## intermetallic LaSn$_{2}$Bi$_{2}$ (Cmcm, orthorhombic), 119Sn Mössbauer spectrum
r2SCAN+rVV10 results
site-averaged isomer shift δ$_{IS}$ (CaSnO$_{3}$ or SnO$_{2}$ reference): 2.81 mm/s

## AgSn$_{5}$Te$_{6}$ (silver tin telluride) (C2/m, monoclinic), 119Sn Mössbauer spectrum
r2SCAN+rVV10 results
site-averaged isomer shift δ$_{IS}$ (CaSnO$_{3}$ or SnO$_{2}$ reference): 3.30 mm/s